Calculated properties

Sr$_{2}$Mg(BO$_{3}$)$_{2}$ in #12 by DFT-r2SCAN → formation energy -3.05 eV/atom